At the r2SCAN+rVV10 level, Na2MnNpTe4 [P2/m] shows a number of 3d electrons per manganese atom in filled states of 5.3, a normalized first moment of the occupied Mn 3d projected density of states about E_F of -3.47 eV, a number of 6d electrons per neptunium atom in filled states of 2.2, a number of 5f electrons per neptunium atom in filled states of 4.1, a normalized first moment of the occupied Np 5f projected density of states about E_F of -0.84 eV and a number of 5s electrons per tellurium atom in filled states of 1.8.
According to r2SCAN+rVV10, C18H15BrF3NO [P1] has a number of 2p electrons per carbon atom in filled states of 2.7, an occupied C 2p band center relative to the valence band maximum of -4.86 eV, a number of 1s electrons per hydrogen atom in filled states of 0.7, an occupied H 1s band center relative to the valence band maximum of -5.74 eV, a number of 2p electrons per oxygen atom in filled states of 4.7 and an occupied O 2p band center relative to the valence band maximum of -3.26 eV.
According to r2SCAN+U+rVV10, Mn2PdO6 [C2/m] has a number of 3d electrons per manganese atom in filled states of 4.8, an occupied Mn 3d band center relative to the valence band maximum of -4.05 eV, a number of 4d electrons per palladium atom in filled states of 7.9, an occupied Pd 4d band center relative to the valence band maximum of -3.67 eV, a number of 2p electrons per oxygen atom in filled states of 4.8 and an occupied O 2p band center relative to the valence band maximum of -3.13 eV.
According to r2SCAN, MnFeRuGe [F-43m] has a number of 3d electrons per manganese atom in filled states of 5.7, a normalized first moment of the occupied Mn 3d projected density of states about E_F of -2.66 eV, a number of 3d electrons per iron atom in filled states of 6.9, a normalized first moment of the occupied Fe 3d projected density of states about E_F of -2.06 eV, a number of 4d electrons per ruthenium atom in filled states of 7.6 and a normalized first moment of the occupied Ru 4d projected density of states about E_F of -2.89 eV.